Q: What does DFT-r2SCAN give for melilite-type Ca₂BeSi₂O₇?
A: The unit cell volume is 273.8 Å³ and the number of atoms in the cell is 24.

Q: What does DFT-PBEsol give for ScTaCoSi2 [C2/m]?
A: The volume of the unit cell (Z = 4) is 289.8 Å³.

Q: What does optB88-vdW give for CaAl2Si2-type BaCd2As2 [P-3m1]?
A: The unit cell volume (5 atoms) is 143.8 Å³.

Q: What does PET-OMAD-S (machine-learned potential) give for HfTaCN [Pmm2]?
A: The unit cell volume (Z = 2) is 92.40 Å³.

Q: What does PET-OMat-S (machine-learned potential) give for HfTe [I4₁md]?
A: The volume of the conventional unit cell (8 atoms) is 189.0 Å³.

Q: What does DFT-PBEsol give for beta-nickel diarsenide?
A: The volume of the unit cell (Z = 2) is 95.92 Å³.

Q: What does DFT-r2SCAN give for Ba₇Al₂Bi [Cmc2₁]?
A: The conventional cell volume (Z = 4) is 1970 Å³.

Q: What does DFT-r2SCAN give for MnFeSn4 [P4/nbm]?
A: The unit cell volume is 240.7 Å³, the number of formula units Z is 2 and the volume per atom is 20.06 Å³.

Task: estimate the r²SCAN+rVV10 result for Ga₂SiS₅ [C2/m].
Answer: unit cell volume (Z = 4) 726.4 Å³

Q: What does optB88-vdW give for TaTiMo [P3m1]?
A: The cell volume V is 50.44 Å³, the number of atoms in the cell is 3 and the volume per atom is 16.81 Å³.

Task: estimate the DFT-PBE result for TiRu₂IrO₈ [P2/m].
Answer: unit cell volume (12 atoms) 129.4 Å³ and volume per atom 10.79 Å³

Task: estimate the OFR2 result for ScCoC₂ [Amm2].
Answer: unit cell volume 82.88 Å³ and number of formula units Z 2